HISS predicts that a (101) film of Ta<sub>5</sub>W<sub>4</sub>Zn (parent-cubic {510} orientation, with a thickness of about 13 Å) has a work function φ of 4.0 eV.
r²SCAN gives a (110)-oriented Ca<sub>5</sub>Zn<sub>3</sub> surface in I4/mcm (top layer Ca<sub>4</sub>Zn<sub>2</sub>, then Zn) a work function φ of 3.1 eV.